{"formula": "Lu2Ti4O11", "sg": "C2/c, no. 15", "case": "Cr replacing Ti, Wyck. 8f, x/a = 0.11, y/b = 0.02, z/c = 0.82", "xc": "r²SCAN with HSE06 band edges", "remark": "further charges may be stable", "spectral width of the emission at room temperature (e⁻ capture, initial q = +1) [eV]": 0.69}